DFT results

Compound & Space group & Method & Result \\
\hline
Mg2Zn3S5 & I-4m2 & PBEsol+D3(BJ) & conventional cell volume 401.7 Å³; number of formula units Z 2 \\
W5O14 & Cmmm & r²SCAN & conventional cell volume (38 atoms) 516.8 Å³ \\
CuAg2Sn & Fm-3m & revTPSS & conventional cell volume 270.9 Å³; number of formula units Z 4; volume per atom 16.93 Å³ \\
GeSi3 & P-4m2 & PBEsol & conventional cell volume (4 atoms) 82.56 Å³ \\
alpha-spodumene (LiAlSi2O6) & - & r2SCAN+D3(BJ) & conventional cell volume (Z = 4) 385.6 Å³ \\
LiCa3OsO6 & R-3c & optB86b-vdW & conventional cell volume (hexagonal axes, 66 atoms) 792.7 Å³ \\
GeScSb3Te7 & P3m1 & rev-vdW-DF2 & conventional cell volume (Z = 1) 373.5 Å³; volume per atom 31.12 Å³ \\
YInO2 & R-3m & r2SCAN+rVV10 & conventional cell volume (hexagonal axes) 202.0 Å³; number of formula units Z 3 \\
MnCu & P4/mmm & HISS & conventional cell volume (2 atoms) 29.06 Å³ \\
Y2AsPSe8 & C2 & HSE06+D3(BJ) & conventional cell volume (24 atoms) 600.9 Å³ \\
HfRhP & Pnma & HSE03 & conventional cell volume 178.5 Å³; number of atoms in the cell 12 \\
CaYPt2 & Fm-3m & LDA & conventional cell volume 314.9 Å³; number of atoms in the cell 16 \\
Na2PtC2 & P-3m1 & LDA & conventional cell volume 85.98 Å³; number of atoms in the cell 5 \\
antiferrodistortive strontium titanium oxide & - & SevenNet-0 (machine-learned potential) & conventional cell volume (Z = 4) 245.1 Å³; volume per atom 12.25 Å³ \\
titanium monohydride & P6_3/mmc & r²SCAN & conventional cell volume 37.04 Å³; number of formula units Z 2 \\
ZrMn2Cu3 & P4/mmm & PBEsol & conventional cell volume 82.45 Å³; number of formula units Z 1; volume per atom 13.74 Å³ \\
Mo2(PO4)3 & P1 & r2SCAN+U & conventional cell volume 473.3 Å³; number of atoms in the cell 34 \\
Mo3Te5 & C2/m & r2SCAN+rVV10 & conventional cell volume 812.2 Å³; number of formula units Z 4; volume per atom 25.38 Å³ \\
HfTi2GeO8 & Immm & HSE06 & conventional cell volume (Z = 2) 254.7 Å³ \\
Hf4NbMoC2N4 & P1 & HSE06 & conventional cell volume 135.6 Å³; number of atoms in the cell 12; volume per atom 11.30 Å³ \\
Nb4W2CoAg & R-3m & PBEsol & conventional cell volume (hexagonal axes) 387.2 Å³; number of formula units Z 3 \\
GdY2N3 & P-3m1 & r²SCAN & conventional cell volume (Z = 1) 89.46 Å³ \\
InSb3S6 & Cmc2_1 & HSE06+D3 & conventional cell volume 973.6 Å³; number of atoms in the cell 40 \\
Sn4Te3Se & R3m & PBE & conventional cell volume (hexagonal axes, 24 atoms) 791.6 Å³ \\